Calculated properties

[r2SCAN with hybrid band edges] interface between Be₀.₈Ti₀.₂O₁.₂ and 4H-SiC (remark: a learned potential made the glass): VBO (barrier for holes) = 2.418 eV